Computed values

## Sc2MoN (R-3m, no. 166)
r2SCAN meta-GGA results
volume of the conventional unit cell (hexagonal axes): 182.0 Å³
number of formula units Z: 3

## pyrochlore yttrium hafnate (Fd-3m, no. 227)
DFT (PBE) results
volume of the conventional unit cell: 1158 Å³
number of formula units Z: 8
volume per atom: 13.16 Å³